| Compound | Space group | Method | Remark | Result |
|---|---|---|---|---|
| orthorhombic thallium thorium fluoride (TlThF5) | Cmcm, orthorhombic | r²SCAN | - | unit cell volume 469.6 Å³; number of atoms in the cell 28; volume per atom 16.77 Å³ |
| tetragonal intermetallic BaMg2AgAl | I4mm, tetragonal | PET-OMat-S (machine-learned potential) | - | unit cell volume 274.3 Å³; number of formula units Z 2; volume per atom 27.43 Å³ |
| cubic intermetallic PdMgSn | F-43m, cubic | DFT-LDA | - | unit cell volume 243.4 Å³; number of formula units Z 4 |
| triclinic NaAgHgSiSeTe3 | P1, triclinic | HSE | - | unit cell volume 251.6 Å³; number of formula units Z 1; volume per atom 31.45 Å³ |
| monoclinic beryllium gallium bromide (BeGaBr3) | P2_1/c, monoclinic | r²SCAN | - | unit cell volume (20 atoms) 589.6 Å³ |
| tetragonal intermetallic Mg2Pd3Zn | P4/mmm, tetragonal | optB88-vdW | - | unit cell volume 92.30 Å³; number of formula units Z 1 |
| orthorhombic tantalum tungsten niobium phosphide (TaWNb2P4) | Fmm2, orthorhombic | vdW-DF2 | - | unit cell volume (32 atoms) 536.4 Å³; volume per atom 16.76 Å³ |
| Ca3La4 | I4/mmm | r²SCAN | - | unit cell volume 567.6 Å³; number of formula units Z 2 |
| rhombohedral potassium copper bromide (K4CuBr5) | R3m, rhombohedral | HSE | - | unit cell volume (hexagonal axes, Z = 3) 1312 Å³ |
| tetragonal intermetallic LaCoGa2Bi | P4/mmm, tetragonal | HSE | - | unit cell volume (Z = 1) 112.7 Å³; volume per atom 22.55 Å³ |
| CdZn3Se2S2 | P-4m2 | HSE | - | unit cell volume (8 atoms) 182.4 Å³ |
| orthorhombic intermetallic MnPd2Ni | Pmm2, orthorhombic | GGA-PBEsol | - | unit cell volume (4 atoms) 52.97 Å³; volume per atom 13.24 Å³ |
| cubic Rb2SnI6 | - | r2SCAN+rVV10 | - | unit cell volume 1524 Å³; number of atoms in the cell 36 |
| triclinic Sn3GeS6Se2 | P1, triclinic | r2SCAN+D3(BJ) | - | unit cell volume 328.1 Å³; number of formula units Z 1 |
| orthorhombic InAlAsSb | Pmm2, orthorhombic | GGA-PBE | - | unit cell volume 117.9 Å³; number of atoms in the cell 4 |
| orthorhombic HgO | - | r2SCAN+D3(BJ) | - | unit cell volume 130.0 Å³; number of atoms in the cell 8 |
| rhombohedral magnesium cobalt oxide (MgCoO3) | R-3, rhombohedral | r²SCAN | - | unit cell volume (hexagonal axes) 279.9 Å³; number of formula units Z 6 |
| perovskite SmCrO3 | - | vdW-DF2 | - | unit cell volume 243.2 Å³; number of atoms in the cell 20 |
| orthorhombic intermetallic ZnSn5 | Cmmm, orthorhombic | r²SCAN | doubtful: it relaxed to a cell whose proportions differ from the given one's by over 8% | unit cell volume 307.9 Å³; number of atoms in the cell 12 |
| tetragonal PbGeO2 | P4/nmm, tetragonal | rev-vdW-DF2 | - | unit cell volume 141.0 Å³; number of atoms in the cell 8 |
| tetragonal Al3BP4 | P-4m2, tetragonal | GGA-PBEsol | - | unit cell volume (Z = 1) 144.5 Å³ |
| Mg3HgZn2O6 | P3m1 | r²SCAN | - | unit cell volume 151.4 Å³; number of formula units Z 1 |
| orthorhombic barium nickel oxide (BaNiO2) | Cmcm, orthorhombic | r²SCAN | - | unit cell volume 250.9 Å³; number of formula units Z 4; volume per atom 15.68 Å³ |
| hexagonal strontium cadmium silicide (Sr4Cd3Si5) | P-6m2, hexagonal | r²SCAN | - | unit cell volume 312.0 Å³; number of atoms in the cell 12; volume per atom 26.00 Å³ |
| MgCd3S4 | C2/m | OFR2 | - | unit cell volume 308.4 Å³; number of formula units Z 2; volume per atom 19.28 Å³ |
| L12 ErPt3 | - | vdW-DF3-opt2 | - | unit cell volume 67.32 Å³; number of atoms in the cell 4 |
| monoclinic cadmium zinc telluride (Cd3Zn2Te5) | Cm, monoclinic | PET-OMAD-S (machine-learned potential) | - | unit cell volume 631.9 Å³; number of formula units Z 2 |
| tetragonal Hf2Pd2Cu2InGa | P-4m2, tetragonal | r²SCAN | - | unit cell volume (8 atoms) 129.0 Å³ |
| monoclinic CsAsS2 | Cc, monoclinic | r²SCAN | - | unit cell volume (16 atoms) 563.8 Å³ |
| monoclinic SmMnCoSiC | C2/m, monoclinic | r²SCAN | - | unit cell volume 283.2 Å³; number of formula units Z 4; volume per atom 14.16 Å³ |
| rhombohedral lutetium gallium telluride (Lu2GaTe) | R-3m, rhombohedral | optB88-vdW | - | unit cell volume (hexagonal axes, Z = 3) 311.2 Å³ |
| orthorhombic scandium platinum tin germanide (Sc8Pt6SnGe) | Fmm2, orthorhombic | PET-OMat-S (machine-learned potential) | - | unit cell volume 1247 Å³; number of formula units Z 4 |